Calculated properties

1. monoclinic Cr$_{2}$RuRh (space group Cm): r²SCAN+SOC Ru orbital moment for magnetization along the b axis 0.001 μ_B, Rh orbital moment for magnetization along the b axis 0.002 μ_B